First-principles data

Task: estimate the DFT-r2SCAN result for ZnAlCrS4 in Imma, No. 74 (T = 600 K).
Answer: a-axis κph within one 100 nm crystallite 4.1 W/(m K), lattice thermal conductivity κL of an individual 100 nm crystallite along the b axis 4.4 W/(m K) and c-axis lattice thermal conductivity of a single 100 nm grain 4.0 W/(m K)

Q: What does DFT-r2SCAN give for LiBeSb in P6_3mc, No. 186 (T = 600 K)?
A: The a-axis κph within one 100 nm crystallite is 3.0 W/(m K), the lattice thermal conductivity κL of an individual 100 nm crystallite along the b axis is 3.0 W/(m K) and the c-axis lattice thermal conductivity of a single 100 nm grain is 3.2 W/(m K).

Task: estimate the r2SCAN+rVV10 result for Ba2InTiS5 in Cmc2_1, No. 36 (T = 300 K).
Answer: a-axis κph within one 100 nm crystallite 1.8 W/(m K), lattice thermal conductivity κL of an individual 100 nm crystallite along the b axis 0.74 W/(m K) and c-axis lattice thermal conductivity of a single 100 nm grain 0.94 W/(m K)

Task: estimate the DFT-r2SCAN result for La4N2S3 in Pnnm, No. 58 (T = 600 K).
Answer: a-axis κph within one 100 nm crystallite 0.94 W/(m K), lattice thermal conductivity κL of an individual 100 nm crystallite along the b axis 1.0 W/(m K) and c-axis lattice thermal conductivity of a single 100 nm grain 2.6 W/(m K)